DFT results

[RPBE] D019 MgCd3 [P63/mmc], (0001) surface plane (remark: relaxed again to a volume 10% larger than its try's): adsorption energy of H by RPBE = 0.48 eV, adsorption energy of O by RPBE = 0.07 eV, adsorption energy of H less that of O by RPBE = 0.41 eV
[RPBE] Rh2ZnTe [I4/mmm], (112) surface: adsorption energy of H by RPBE = -0.14 eV, adsorption energy of OOH by RPBE = 3.59 eV, adsorption energy of H less that of OOH by RPBE = -3.73 eV